{"compound": "Rb₃Er₃PaS₈", "space_group": "R3̄m", "method": "r2SCAN+rVV10 shifted to the HSE06 gap", "refractive index at 589 nm (across c)": 2.29, "refractive index at 589 nm (along c)": 2.07}
{"compound": "Li₂LaInO₄", "space_group": "I4̄2m", "method": "r2SCAN shifted to the HSE06 gap", "refractive index at 589 nm (across c)": 1.96, "refractive index at 589 nm (along c)": 1.99}
{"compound": "C₃H₁₁ClNOP", "space_group": "P1̄", "method": "r2SCAN+rVV10 shifted to the HSE06 gap", "refractive index at 589 nm (at 39° from b)": 1.60, "refractive index at 589 nm (at 53° from b)": 1.60, "refractive index at 589 nm (at 30° from a)": 1.63}
{"compound": "C5H11Cl2NO2PtS", "space_group": "P1", "method": "r2SCAN+rVV10 shifted to the HSE06 gap", "refractive index at 589 nm (at 7° from a)": 1.73, "refractive index at 589 nm (at 53° from c)": 1.83, "refractive index at 589 nm (at 37° from c)": 1.92}
{"compound": "C₆H₁₄N₂O₂Si", "space_group": "P1̄", "method": "r2SCAN+rVV10 shifted to the HSE06 gap", "refractive index at 589 nm (at 34° from a)": 1.52, "refractive index at 589 nm (at 54° from b)": 1.58, "refractive index at 589 nm (at 27° from c)": 1.70}
{"compound": "Sn(SH)I", "space_group": "C2/m", "method": "r2SCAN+rVV10 shifted to the HSE06 gap", "refractive index at 589 nm (nearly perpendicular to the ab plane)": 2.79, "refractive index at 589 nm (along b)": 2.89, "refractive index at 589 nm (at 6° from a)": 3.11}
{"compound": "Ba3SrBiO6", "space_group": "R-3", "method": "r2SCAN shifted to the HSE06 gap", "refractive index at 589 nm (across c)": 2.06, "refractive index at 589 nm (along c)": 2.13}
{"compound": "silicon pyrophosphate", "space_group": "P2₁/c", "method": "r2SCAN shifted to the HSE06 gap", "refractive index at 589 nm (at 33° from a)": 1.68, "refractive index at 589 nm (at 47° from c)": 1.69, "refractive index at 589 nm (along b)": 1.70}